Simulation summary

With TPSS, we obtain for Cd2WNbN4 (P-6m2) a volume of the conventional unit cell (8 atoms) of 94.84 Å³.